With r2SCAN+rVV10 with HSE06 band edges, we obtain for tetragonal AlInAs2(100) [zincblende (110)] on tetragonal Nd2O2Te(103) (remark: 4f levels left out) a valence offset (film less substrate) of 0.32 eV and a conduction offset (film less substrate) of -0.45 eV.